According to r2SCAN+rVV10, FeSnSe3 in P21/m has a calculated band gap of 0.00 eV. According to r2SCAN+rVV10 with HSE06 band edges, R3m NiS(02-21) on F-43m LiAlGe(110) (remark: this method failed a lab check: a barrier's change between two metals on one substrate) has an electron barrier of 0.31 eV and a hole barrier of 0.02 eV. According to r²SCAN, YScCF2 in P3m1 (remark: signs depend on the cell's orientation) has an electrons' part of the Pockels coefficient (r22) of -1.26 pm/V, an electrons' part of the Pockels coefficient (r33) of -1.38 pm/V, an electrons' part of the Pockels coefficient (r51) of 0.03 pm/V and an electrons' part of the Pockels coefficient (r13) of 0.02 pm/V. At the r²SCAN level, rhombohedral Ti4SnSe8 in R-3m shows a mean field temperature of 272 K, a Curie Weiss temperature of 272 K and a magnon bandwidth of 446 meV. At the r²SCAN level, cubic Ba6Sr2Au in Fm-3m shows a mean Bader basin volume (Ba) of 51.8 Å³, a mean Bader basin volume (Sr) of 87.5 Å³ and a mean Bader basin volume (Au) of 49.9 Å³. According to r²SCAN, the (110) surface of orthorhombic LaInO3 in Pnma (ending in O (out of LaO) over half a plane of O, La (out of LaO) and O) has a calculated gap at face of 2.93 eV. At the r2SCAN+U level, Ni2Co(PO4)2 in P21 shows an energy above hull of 2 meV/atom and a density of 4.31 g/cm³. According to r²SCAN, tetragonal Zr6Ti4ZnAg in I4/mmm has a density of states within about 0.4 eV of the Fermi level of 1.103 states/eV per atom. According to r²SCAN, a 2D sheet of C3NH5Br has an ionization potential of 7.01 eV. At the PBEsol level, Sr3Ta2O3S4 in P63 (on the lattice of Ba3Ta2O3S4) shows a density of states within about 0.4 eV of the Fermi level of 0.285 states/eV per atom. At the r2SCAN+rVV10 level, tetragonal La4BiTe3 in I4/mmm shows a shear modulus of 28 GPa and a Young's modulus of 73 GPa. According to r²SCAN, CuCoIrS4 in Imma has an elastic constant (C11) of 175 GPa, an elastic constant (C12) of 91.2 GPa, an elastic constant (C13) of 92.7 GPa, an elastic constant (C22) of 204 GPa, an elastic constant (C23) of 90.8 GPa and an elastic constant (C33) of 190 GPa. At the HSE03 level, the (100) surface of Cd5SeTe4 in I-4m2 (4.5 Å film) shows a surface electron affinity of 3.42 eV. According to r2SCAN+U, monoclinic CsTi3Si2O(PO4)6 in C2/c has an electrons per atom (filled shells, P 3p) of 1.0, a band centre from the valence band top (filled shells, P 3p) of -7.98 eV, an electrons per atom (filled shells, O 2p) of 4.9 and a band centre from the valence band top (filled shells, O 2p) of -5.74 eV. At the r2SCAN+rVV10 level, monoclinic C10H21NO7 in P21 shows a formation energy of -0.49 eV per atom. At the r²SCAN level, tetragonal CaAg2F8 in I422 (remark: signs depend on the cell's orientation) shows an ions' part of the Pockels coefficient (r41) of -0.81 pm/V. At the r²SCAN level, the orthorhombic BaSi(001) surface in Cmcm (terminated by half a layer of BaSi over BaSi) shows a surface energy of 0.58 J/m². At the r²SCAN level, rhombohedral PrCuO2 in R-3m shows a bulk modulus of 114 GPa. According to r2SCAN+rVV10 and r2SCAN, rhombohedral Bi2SnSe4 in R-3m has a strongest infrared line of 61 cm-1, a strongest infrared line's intensity of 3525 km/mol, a total infrared intensity of 4166 km/mol and a highest polar longitudinal frequency of 175 cm-1. At the r²SCAN level, orthorhombic Mg2OSe in Pmmn shows an electrons per atom (filled shells, O 2p) of 5.5, a band centre from the valence band top (filled shells, O 2p) of -3.59 eV, an electrons per atom (filled shells, Se 4p) of 5.4 and a band centre from the valence band top (filled shells, Se 4p) of -2.03 eV. According to PBEsol, Y2S2Te in P-3m1 has an elastic constant C13 of 48.99 GPa, an elastic constant C33 of 96.15 GPa, an elastic constant C44 of 39.75 GPa, a Poisson's ratio (Hill average) of 0.333, a longitudinal speed of sound in a polycrystal of 4.564 km/s and a transverse speed of sound in a polycrystal of 2.285 km/s. According to r2SCAN+U, hexagonal Mg2Co3O8 in P63mc has an electrons per atom (filled shells, Co 3d) of 6.9, a band centre from the valence band top (filled shells, Co 3d) of -3.11 eV, an electrons per atom (filled shells, O 2p) of 5.0 and a band centre from the valence band top (filled shells, O 2p) of -2.75 eV. At the HSE06 level, hexagonal NdPdAs in P63/mmc shows a undoped Seebeck coefficient (300 K) of -12 μV/K, a undoped Seebeck coefficient (600 K) of -14 μV/K and a undoped Seebeck coefficient (900 K) of -12 μV/K. According to r2SCAN+U, LiFe5O8 in P4332 has an other spins edge below the valence band top of 0.35 eV and an other spins edge above the conduction band bottom of 0.52 eV.